Simulation summary

Mg6B2N (space group P-6m2), spin-orbit: if heavy / r2SCAN meta-GGA / logarithmic average phonon frequency ω_log in r2SCAN, including any spin-orbit correction: 30.4 meV / λ_ep⟨(ħω)²⟩ in r²SCAN, including any correction for spin–orbit coupling: 453 meV²